First-principles data

At the HSE06 level, monoclinic Pt2Se8SnV (space group C2/m) (remark: another spin order may be lower) shows a net magnetic moment of 1.87 μB per formula unit. At the r2SCANh level, triclinic Mg15N24PbTa8 (space group P1) shows a net magnetic moment of 0.00 μB per formula unit. At the r2SCAN level, monoclinic MgOSc3 (space group Cm) shows a net magnetic moment of 0.21 μB per formula unit. According to r2SCAN, tetragonal CoO5Sr2Tl (space group P4/mmm) (remark: the magnetic order is undecided) has a net magnetic moment of 2.96 μB per formula unit. According to r2SCAN, ScTi3 (space group P63/mmc) has a net magnetic moment of 0.00 μB per formula unit. At the PBE level, monoclinic Cl12MoPb2Pt (space group C2/m) (remark: another spin order may be lower) shows a net magnetic moment of 2.00 μB per formula unit. At the HSE06 level, TlZn2RhSe4 (space group P-3m1) shows a net magnetic moment of 0.00 μB per formula unit. At the r2SCAN+rVV10 level, hexagonal AlFSe (space group P-6m2) shows a net magnetic moment of 0.00 μB per formula unit. According to r2SCAN, orthorhombic CuInO5P (space group Pnma) has a net magnetic moment of 0.00 μB per formula unit. According to rVV10, Re2MoS5Te (space group P3m1) has a net magnetic moment of 0.41 μB per formula unit. At the r2SCAN level, KMg4(BO3)3 (space group P2/c) shows a net magnetic moment of 0.00 μB per formula unit. According to r2SCAN+SOC, tetragonal Au2PtTi (space group P4/mmm) (remark: another spin order may be lower) has a net magnetic moment of 1.54 μB per formula unit. At the r2SCAN level, orthorhombic Al5GeTi2 (space group Cmmm) shows a net magnetic moment of 0.00 μB per formula unit. According to PBEsol, tetragonal Bi2DyFO4 (space group P4/mmm) (remark: another spin order may be lower) has a net magnetic moment of 5.06 μB per formula unit. At the r2SCAN level, tetragonal Cr5S8Zn (space group I-4m2) shows a net magnetic moment of 16.00 μB per formula unit. According to r2SCAN, Co5Ga (space group C2/m) has a net magnetic moment of 8.5 μB per formula unit.